1. LuInV2O8 (I-4): r2SCAN unit cell volume 267.1 Å³, number of formula units Z 2
2. Ba8Mn13Pt3O40 (P2/m): r²SCAN+U unit cell volume (Z = 1) 838.4 Å³
3. Pt5PdTe6S6 (Cm): rev-vdW-DF2 unit cell volume 788.4 Å³, number of atoms in the cell 36
4. YAuIn (P-62m): r2SCAN unit cell volume (Z = 3) 205.0 Å³, volume per atom 22.78 Å³